First-principles data

Tl3PaV2Se6 (space group C2/m) | r2SCAN+rVV10 | energy separation to the next valence band of the same spin: 0.00 eV